Task: estimate the GGA-PBE result for HfO5W (Pmn2_1).
Answer: volume of the unit cell 203.4 Å³ and number of formula units Z 2

Q: What does r2SCAN+rVV10 give for alpha-SnS (Pnma)?
A: The cell volume is 198.4 Å³ and the number of formula units Z is 4.

Q: What does GGA-PBEsol give for SrNiOTe (Cmcm)?
A: The unit-cell volume is 330.1 Å³ and the number of atoms in the cell is 16.

Task: estimate the r²SCAN result for ZrNbN2 (P63/mmc).
Answer: unit cell volume (8 atoms) 90.56 Å³

Task: estimate the r2SCAN+rVV10 result for C10H24CuN4O14 (P-1).
Answer: unit cell volume 444.1 Å³ and number of formula units Z 1

Task: estimate the GGA-PBEsol result for Al2BaO6Zr (Imm2).
Answer: unit-cell volume 218.2 Å³ and number of atoms in the cell 20

Task: estimate the r²SCAN result for FePd6Ga (P4/mmm).
Answer: unit cell volume (Z = 1) 116.2 Å³

Q: What does r²SCAN give for sodium hexafluorobismuthate (NaBiF6) (R-3)?
A: The unit cell volume (hexagonal axes, Z = 3) is 376.1 Å³.

Q: What does GGA-PBEsol give for Cs8K2Cu2O4TeS (I4/mmm)?
A: The cell volume V is 1213 Å³ and the number of atoms in the cell is 36.

Task: estimate the rSCAN result for Ag2LaY3 (P4/mmm).
Answer: volume of the conventional unit cell 166.4 Å³ and number of formula units Z 1

Q: What does PET-OMAD-S (machine-learned potential) give for AgSnY (P6_3mc)?
A: The volume of the unit cell (6 atoms) is 137.2 Å³.

Task: estimate the r2SCAN+rVV10 result for Bi5Nd10O11 (I4/m).
Answer: unit cell volume 1142 Å³ and number of formula units Z 2

Q: What does r²SCAN give for Co2ILu2 (P6_3/mmc)?
A: The unit cell volume (10 atoms) is 222.9 Å³ and the volume per atom is 22.29 Å³.

Q: What does r²SCAN give for BaNiSe2 (P4/nmm)?
A: The unit-cell volume is 201.3 Å³ and the number of atoms in the cell is 8.

Task: estimate the GGA-PBEsol result for Pd2PtV (P4/mmm).
Answer: conventional cell volume (Z = 1) 56.92 Å³

Q: What does r²SCAN give for Mo2Al3 (P-3m1)?
A: The unit cell volume is 89.15 Å³ and the number of atoms in the cell is 5.